DFT results

formula	space group	method	result
SnNi3Ge2	P6/mmm	DFT-PBEsol	conventional cell volume 87.69 Å³; number of formula units Z 1; volume per atom 14.61 Å³
Hf2NiGe2	C2/m	DFT (r2SCAN)	conventional cell volume (20 atoms) 326.8 Å³
Ti2Ge2O5	P-4m2	r2SCAN+U	conventional cell volume 939.6 Å³; number of atoms in the cell 72; volume per atom 13.05 Å³
Ga2O3	R-3	DFT-PBEsol	conventional cell volume (hexagonal axes) 306.0 Å³; number of atoms in the cell 30
Ba2Sc2Cu2Te3Se3	Cm	DFT-PBEsol	conventional cell volume (24 atoms) 627.0 Å³
BSe	P63/mmc	vdW-DF-cx	conventional cell volume (Z = 4) 129.1 Å³; volume per atom 16.14 Å³
WRe8C	P-6m2	DFT (r2SCAN)	conventional cell volume 139.2 Å³; number of formula units Z 1; volume per atom 13.92 Å³
Ti5Ir	Cmmm	r2SCAN+SOC	conventional cell volume 191.7 Å³; number of formula units Z 2
SrCo2O3	Cmmm	HISS	conventional cell volume 155.3 Å³; number of atoms in the cell 12
ThAu2In	Fm-3m	DFT (r2SCAN)	conventional cell volume 364.8 Å³; number of atoms in the cell 16
WZ indium phosphide	-	hybrid DFT (HSE06)	conventional cell volume (Z = 2) 102.8 Å³
Mg4Zn3O7	Cm	MACE-MPA-0 (machine-learned potential)	conventional cell volume 276.5 Å³; number of atoms in the cell 28